[DFT-HSE06] ScAlO3 perovskite in Pnma: theoretical band gap = 6.57 eV
[PBEsol+DMFT] TaRh₂ in Immm, No. 71: largest lasting moment of a d shell in the paramagnet = 0.096 μB, largest instantaneous moment of a d shell = 1.251 μB, mass enhancement of the quasiparticles = 1.122
[LDA against the same mixture relaxed again] Sc₄Bi₃Se in Cmmm, No. 65, compare: mixture: energy in LDA above the mixture of its competing phases = 40 meV per atom
[r²SCAN+rVV10] single-layer molybdenum diselenide/aluminum(111) interface: unrelaxed work of separation = 0.416 J/m², spacing = 3.153 Å, work function of the contact = 4.045 eV